Crystal	Space group	System	Method	Remark	Result	experimental value
VNbHf	Imma, no. 74	-	r2SCAN + SOC	-	anisotropy constant K 1.54 MJ/m³; MAE 0.53 meV per magnetic atom	-
BaRhF5	P212121	-	r²SCAN	-	bulk modulus 56 GPa	-
AlCuPdRh	F$\bar{4}$3m, no. 216	-	PET-OMAD-S (machine-learned potential)	-	ΔH$_{f}$ -0.6 eV per atom	-
BiGaPd$_{2}$Zr$_{2}$	I$\bar{4}$2d, no. 122	(001) face, top layer Zr, then GaBi	r²SCAN	-	work function Φ 3.6 eV	-
Fe$_{2}$Y$_{2}$Si$_{2}$C	C2/m, no. 12	gap: HSE06, wavelength: 248, period: 100, width: 30, height: 150	Meep, on PBEsol	-	ER of the wire-grid polarizer (WGP) at 248 nm 32.4 dB; wire-grid polarizer transmittance at 248 nm 44 %	-
Co(C$_{2}$H$_{8}$N$_{2}$)(C$_{2}$O$_{4}$)	P$\bar{1}$, no. 2	-	r2SCAN+rVV10	-	C 2p orbital occupancy per atom 2.2; carbon 2p band centre (filled states only, valence band top at zero) -6.38 eV; O 2p orbital occupancy per atom 4.7; oxygen 2p band centre (filled states only, valence band top at zero) -5.00 eV	-
ordered Hf$_{0.5}$Ti$_{0.5}$Al$_{3}$	P4/mmm, no. 123	-	r²SCAN	-	real part ε$_{1}$ of the complex permittivity for 633 nm light 1.4; imaginary part of the relative permittivity at 633 nm 13	-
TiSn2O4	P42/mbc	Cl on O's site, site 8h at 0.1 0.62 0, in the growth that favours it most	r2SCAN with HSE06 band edges	-	defect formation energy at mid-gap 1.22 eV	-
ReHo$_{2}$B$_{6}$	Pbam, no. 55	(041) face, top layer B, then 2 B	r²SCAN	-	tensile surface stress τ averaged over in-plane directions 2.3 N/m	-
Ag$_{3}$Y$_{2}$Sr	P4/mmm, no. 123	-	r²SCAN	-	G 22.0 GPa; Young's modulus E 58.2 GPa; Poisson's ratio ν 0.32; density 6.39 g/cc; bulk modulus (K) 54.3 GPa; universal elastic anisotropy (A$_{U}$) 0.21	-
orthorhombic lanthanum dititanate	Cmc2$_{1}$, no. 36	-	r²SCAN	has imaginary modes	largest imaginary phonon frequency -91 cm⁻¹; phonon cut-off frequency ν$_{max}$ 838 cm⁻¹; maximum ω$_{LO}$(Γ) 831 cm⁻¹	-
Tl$_{3}$KCs$_{4}$Br$_{8}$	R$\bar{3}$m, no. 166	-	r2SCAN+rVV10	-	electron eff. mass (ab plane) 0.47 mₑ; electron effective mass along the c axis 0.82 mₑ	-
Ba2Mg3Si4	C2/m	-	r²SCAN	-	Si rms displacement from equilibrium along a, ⟨u_a²⟩^(1/2), at 298 K 0.086 Å; √⟨u_b²⟩ of Si at 298 K 0.096 Å; u$_{rms}$,∥c(Si, 298 K) 0.086 Å	-
AgAlS2	P3m1	+3% biaxial strain in the (0001) plane	GGA-PBEsol	-	E$_{strain}$ 13.97 meV atom⁻¹; ⟨σ$_{∥}$⟩ (tension positive) 4.048 GPa	-
La$_{2}$O$_{3}$ (110) (Ia$\bar{3}$) covered by CdTe (110) (F$\bar{4}$3m)	-	-	r2SCAN+rVV10 with HSE06 band edges	-	valence-band edge of the film above that of the substrate 0.890 eV; conduction-band edge of the film above that of the substrate -2.73 eV	-
ZnTiO$_{3}$ (10$\bar{1}$4) (R$\bar{3}$) on an AlN (10$\bar{1}$0) (P6$_{3}$mc) substrate	-	-	r2SCAN+rVV10	-	work of separation 1.99 J m-2; shortest nearest-neighbor distance across the interface 1.75 Å; interface dipole Δ 0.645 eV	-
BiSbIn$_{2}$O$_{6}$	Pmn2$_{1}$, no. 31	-	HSE	-	ΔH$_{f}$ -1.3 eV per atom	-
hexagonal lanthanum oxide	P$\bar{3}$m1, no. 164	complex formed by La-site Y and O-site N ($\mathrm{Y_{La}}$–$\mathrm{N_{O}}$)	HSE	the host may rearrange around N_O–Y_La(+4); N_O(+4) may not be converged	binding energy (> 0 is attractive) for ($\mathrm{N_{O}}$–$\mathrm{Y_{La}}$)[4+] formed from $\mathrm{N_{O}}$[4+] + $\mathrm{Y_{La}}$[0] 0.47 eV	-
ZnGd3O	R-3m	-	GGA-PBEsol	-	second-order elastic constant C$_{33}$ 134.1 GPa; second-order elastic constant C$_{44}$ 54.61 GPa; highest Γ-point phonon frequency of the simulation cell 418.1 cm⁻¹; maximum spin magnetic moment on a single atom 6.934 Bohr magnetons; Voigt-Reuss-Hill Poisson ratio ν$_{VRH}$ 0.256; v$_{L}$ (polycrystal) 4.055 km s⁻¹	-
Al$_{3}$Zn$_{2}$	C2/m, no. 12	-	r²SCAN	-	perceptual lightness L* 96; a* (CIELAB colour) 0.00; b* value 0.00; chroma C* 1	-
Fe2CoRh	P4/mmm	-	r²SCAN	-	electric field gradient (EFG) V$_{zz}$ at rhodium nuclei 1.89 ×10²¹ V/m²; EFG asymmetry (Rh) 0.00	-
Ga$_{12}$ZrSc$_{3}$	P4/mmm, no. 123	-	r²SCAN	-	G 36.7 GPa; Young's modulus E 96.7 GPa; Poisson's ratio ν 0.32; density 6.51 g/cc; bulk modulus (K) 87.6 GPa; universal elastic anisotropy (A$_{U}$) 0.29	-
IrGd$_{2}$O$_{6}$	P2$_{1}$2$_{1}$2$_{1}$, no. 19	(120) face, top layer half a layer of O, then half a layer of O, O, IrO, O, Gd$_{2}$IrO$_{7}$ and Gd, from the bulk band edges	r²SCAN	-	conduction band minimum below the vacuum level 5.2 eV	-
Ba2NiZrS5	Cmc21	at 300 K	r2SCAN+rVV10	-	percentage ratio of third-order to harmonic forces under classical thermal sampling 20; percentage contribution of four-phonon processes to the scattering of heat-carrying phonons 10; percentage contribution of tunneling to thermal conductivity 9	-
YZrSi	P4/nmm	-	r²SCAN	-	interband imaginary permittivity ε″ at 3 eV 14; interband imaginary permittivity ε″ at 5 eV 7.1	-
SnPuRbTe$_{3}$	P2$_{1}$/m, no. 11	-	r2SCAN+rVV10	-	magnetization M 0.8 Bohr magnetons per atom	-
RhMn$_{2}$Sr$_{3}$O$_{9}$	P$\bar{3}$m1, no. 164	-	r2SCAN+U	-	elastic constant C$_{11}$ 304 GPa; elastic constant C$_{12}$ 90.9 GPa; elastic constant C$_{13}$ 88.0 GPa; elastic constant C$_{33}$ 299 GPa; elastic constant C$_{44}$ 106 GPa; elastic constant C$_{14}$ 0.1 GPa	-
NbPbF$_{7}$	P2$_{1}$/m, no. 11	-	r²SCAN	-	average electron effective mass 7.00 mₑ	-
VRu2Cd	Fm-3m	at 10 GPa	r²SCAN	-	lowest optical-branch frequency at the BZ center (negative for an imaginary mode) 143.4 cm⁻¹	-
CdTeMoO$_{6}$	P$\bar{4}$2$_{1}$m, no. 113	uniaxial [110] strain of +3%, laterally clamped	PBE0	-	calculated energy band gap 5.1 eV	unstrained CdTeMoO6 (tetragonal, P-421m): band gap = 3.59 eV
MgHfAu2Si2	P-6m2	-	r²SCAN	-	density 10.42 g/cc; nearest-neighbor distance averaged over all atoms 2.585 Å; a-axis lattice constant 4.160 Å; lattice parameter c 6.945 Å; mean Hf-site bond distance (CN = 14) 3.018 Å	-
8H-silicon carbide	P6$_{3}$mc, no. 186	C vacancy ($\mathrm{V_{C}}$), on the 2b lattice site, (x, y, z) = (1/3, 2/3, 0.22)	DD-RSH-CAM	-	(2+/+) thermodynamic transition level above the valence band edge 1.86 eV; (2+/+) thermodynamic transition level below the conduction band edge 1.02 eV; (+/0) thermodynamic transition level above the valence band edge 1.99 eV; (+/0) thermodynamic transition level below the conduction band edge 0.90 eV	-